Simulation summary

At the LDA level, a free-standing 2D crystal of germanium phosphide (GeP) (two layers, turned 180°, P over Ge) shows a binding energy of the two layers of 0.245 J/m².
At the CHGNet 0.3.0 (machine-learned potential) level, Sc2Ti2O7 [Fd-3m] shows a lowest optical phonon at the zone centre (negative if imaginary) of -177.1 cm⁻¹.
At the r2SCAN+D3 level, tetragonal iron germanide (Fe2Ge3) [P-4c2] shows an energy of formation of 0.1 eV/atom.
At the r²SCAN level, cubic barium rhodium arsenide (BaRh4As12) [Im-3] shows an interband ε2 (3 eV) of 28 and an interband ε2 (5 eV) of 11.
At the r2SCAN+rVV10 with independent particles and HSE06's gap level, trigonal Zn3Si4H4Br6 [P-3m1] shows a spread of the onset of absorption between polarisations of 1.23 eV, an electronic permittivity by independent particles of 4.68, a limiting solar efficiency of a film 500 nm thick of 1.8 % and an absorption coefficient at 589 nm of 0.00 per μm.
According to r2SCAN+U, tetragonal zirconium vanadium oxide (ZrVO4) [I41/a] has an effective density of valence states at 300 K of 6.5e+19 per cm³, a distance to the next valence band of its spin of 0.47 eV and a distance to the valence top of the other spin of 2.12 eV.
At the r²SCAN level, orthorhombic Ir-Ga compound Ir5Ga [Cmmm] shows an energy of formation of -0.1 eV/atom.
According to r2SCAN+rVV10, triclinic C10H10CaO8S2 [P-1] has an elastic constant (C11) of 28.5 GPa, an elastic constant (C12) of 16.2 GPa, an elastic constant (C13) of 21.2 GPa, an elastic constant (C22) of 40.9 GPa, an elastic constant (C23) of 29.0 GPa and an elastic constant (C33) of 72.9 GPa.
According to r²SCAN, SrZrRh [P4/nmm] has a wavelength (dip in reflectance) of 580 nm and a reflectance (dip in reflectance) of 37 %.
At the GW (G0W0@r2SCAN) level, monoclinic zinc gold fluoride (ZnAu2F8) [P21/c] shows a theoretical least direct gap of 5.55 eV, a quasiparticle weight at valence top of 0.77, a quasiparticle weight at conduction bottom of 0.79, a theoretical band gap with spin-orbit coupling of 5.37 eV and a theoretical least direct gap with spin-orbit coupling of 5.44 eV.
At the r2SCAN+U+rVV10 level, triclinic indium chromium tin chloride (In2CrSnCl6) [P-1] shows an energy of formation of -1.1 eV/atom.
According to the study of doping limits (r2SCAN, against HSE06's band edges), orthorhombic Ga10Si2O19 [Cmc21] has a n-type doping limit below the conduction-band bottom of 1.03 eV.